First-principles data

Q: What does r2SCAN give for post-aragonite calcium carbonate (under an applied pressure of 6 GPa)?
A: The longest distance from C to its first shell of neighbours is 1.297 Å and the change in volume is -6.693 %.

Task: estimate the HSE06+D3 result for CH5NO2 in Pc.
Answer: longest distance from C to its first shell of neighbours 1.104 Å

Q: What does r²SCAN+D3(BJ) give for C3Se8 in P-1 (under an applied pressure of 1 GPa)?
A: The longest distance from C to its first shell of neighbours is 1.862 Å and the change in volume is -5.667 %.

Q: What does r²SCAN+D3(BJ) give for C18Br6 in Fdd2 (at 1.5 GPa)?
A: The longest distance from C to its first shell of neighbours is 1.385 Å and the change in volume is -9.366 %.

Q: What does r2SCAN give for Ti3HfC4 in Cmmm?
A: The longest distance from C to its first shell of neighbours is 2.247 Å.